r²SCAN+rVV10 predicts that P-1 HfZrO4(001) [baddeleyite (001)] on R-3m Bi2GeTe4(0001) has a work of separation of 0.35 J/m^2, a minimum atom–atom distance between film and substrate of 3.04 Å and an interfacial dipole of 0.28 eV. r²SCAN+rVV10 gives X1-La2SiO5(010) on an orthorhombic PtF4(100) substrate, coincidence cell 3 a work of separation of 1.45 J/m^2, a minimum atom–atom distance between film and substrate of 1.96 Å and an interfacial dipole of -4.36 eV. r²SCAN+rVV10 predicts that rhombohedral Sb(0001) on a hexagonal MoN(11-20) substrate has a work of separation of 1.44 J/m^2, a minimum atom–atom distance between film and substrate of 2.76 Å and a ΔΦ (Sb relative to MoN) of 0.0711 eV. r²SCAN+rVV10 predicts that cubic BaF2(111) on a hexagonal BaAgSb(0001) substrate has a work of separation of 0.295 J/m^2, a minimum atom–atom distance between film and substrate of 2.67 Å and an interfacial dipole of 0.161 eV. r²SCAN+rVV10 predicts that orthorhombic BaI2(101) on a rhombohedral Al2O3(01-12) substrate has a work of separation of 0.537 J/m^2, a minimum atom–atom distance between film and substrate of 2.66 Å and an interfacial dipole of -0.345 eV. r²SCAN+rVV10 predicts that cubic LaAlO3(110) on an orthorhombic Si2N2O(110) substrate has a work of separation of 2.01 J/m^2, a minimum atom–atom distance between film and substrate of 1.65 Å and an interfacial dipole of -0.880 eV. r²SCAN+rVV10 gives tetragonal TaO2(110) on a bcc W(110) substrate a work of separation of 2.97 J/m^2, a minimum atom–atom distance between film and substrate of 2.00 Å and a ΔΦ (TaO2 relative to W) of -1.12 eV. r²SCAN+rVV10 predicts that Al(001)/B-terminated aluminium diboride-structured VB2(0001) has a work of separation of 3.16 J/m^2, a min(W_sep, 2γ_metal) of 2.39 J/m^2, a wetting angle of 0 deg and an interfacial distance of 1.87 Å. r²SCAN+rVV10 predicts that Pm-3m LaAlO3(110) on C2/c VS4(010) has a work of separation of 0.36 J/m^2, a minimum atom–atom distance between film and substrate of 2.73 Å and an interfacial dipole of 0.31 eV. r²SCAN+rVV10 predicts that Cr(110)/Al-terminated 211 MAX-structured Ti2AlN(0001) has a work of separation of 3.60 J/m^2, a min(W_sep, 2γ_metal) of 3.60 J/m^2, a wetting angle of 81 deg and an interfacial distance of 2.20 Å. r²SCAN+rVV10 predicts that HfO2(010) (Pbca) on a CsCl-type TlCl(110) substrate has a work of separation of 1.03 J/m^2 and a minimum atom–atom distance between film and substrate of 2.33 Å. r²SCAN+rVV10 predicts that C2/c Ta2O5(100) on I4/mmm RbAgO(101) has a work of separation of 0.850 J/m^2, a minimum atom–atom distance between film and substrate of 1.93 Å and an interfacial dipole of 2.91 eV.